Simulation summary

r²SCAN gives tetragonal Au1 K1 O1 (space group I4/mmm) a volume of the conventional unit cell (Z = 8) of 519.6 Å³.
r2SCAN+rVV10 gives Sn2MoO4 (space group Pbam) a volume of the conventional unit cell (Z = 4) of 422.2 Å³ and a volume per atom of 15.08 Å³.
MEAM (force field) gives Cu3Au-type Ni3Mn a unit-cell volume (Z = 1) of 45.16 Å³.
SevenNet-0 (machine-learned potential) predicts that tetragonal Ag1 Ge3 Sr1 (space group I4mm) has a conventional cell volume of 229.0 Å³ and a number of formula units Z of 2.